Calculated properties

As2Se3(010)/Sr2SnS4(100) heterojunction
functional: r2SCAN+rVV10 with HSE06 band edges
barrier height for holes going from As2Se3 to Sr2SnS4: 0.311 eV
barrier height for electrons going from Sr2SnS4 to As2Se3: -1.31 eV

InP(110)/Bi4Si3O12(110) heterojunction
functional: r2SCAN+rVV10 with HSE06 band edges
barrier height for holes going from InP to Bi4Si3O12: 1.69 eV
barrier height for electrons going from Bi4Si3O12 to InP: -1.76 eV

Pna21 BiInO3(110) on Ima2 Sr2In2O5(100)
functional: r2SCAN+rVV10 with HSE06 band edges
barrier height for holes going from BiInO3 to Sr2In2O5: -0.56 eV

AgInSe2(101)/Cu2O(110) heterojunction, coincidence cell 2
functional: r2SCAN+rVV10 with HSE06 band edges
barrier height for holes going from AgInSe2 to Cu2O: -0.249 eV
barrier height for electrons going from Cu2O to AgInSe2: -1.32 eV